Q: What does PET-MAD-S 1.6 (machine-learned potential) give for SrAg2Si2 (I4/mmm)?
A: The cell volume is 202.3 Å³, the number of formula units Z is 2 and the volume per atom is 20.23 Å³.

Q: What does PBE give for In4AsP3 (P-43m, no. 215)?
A: The unit cell volume is 217.6 Å³, the number of formula units Z is 1 and the volume per atom is 27.20 Å³.

Q: What does PBEsol give for RuRh5 (Cmmm)?
A: The volume of the conventional unit cell (Z = 2) is 161.7 Å³.

Task: estimate the r2SCAN result for Nb2Ge (I4/mcm, no. 140).
Answer: unit-cell volume 204.4 Å³ and number of formula units Z 4

Task: estimate the r2SCAN+rVV10 result for Sm6Ge3Se14 (P3, no. 143).
Answer: cell volume V 572.5 Å³ and number of atoms in the cell 23

Q: What does HSE06 give for AlFe2B2 (Cmmm, no. 65)?
A: The unit-cell volume is 90.50 Å³ and the number of atoms in the cell is 10.

Task: estimate the PBEsol result for Mn3Co2 (C2/m, no. 12) (remark: not the ground state; doubtful).
Answer: cell volume 102.1 Å³ and number of atoms in the cell 10

Task: estimate the r2SCAN result for Ba2Rh4Ge2AsP (Amm2).
Answer: unit cell volume 425.3 Å³ and number of formula units Z 2

Task: estimate the rVV10 result for GeO (Pmn2_1, no. 31).
Answer: unit-cell volume 66.57 Å³, number of atoms in the cell 4 and volume per atom 16.64 Å³

Task: estimate the r2SCAN+D3(BJ) result for Hg3K2Si2S8 (C2, no. 5).
Answer: unit cell volume (30 atoms) 747.6 Å³

Q: What does r2SCAN give for Pt4Mn (Cmmm, no. 65)?
A: The conventional cell volume (Z = 4) is 300.8 Å³.

Q: What does r2SCAN give for WMnRh2 (P4/mmm)?
A: The conventional cell volume (Z = 1) is 56.20 Å³ and the volume per atom is 14.05 Å³.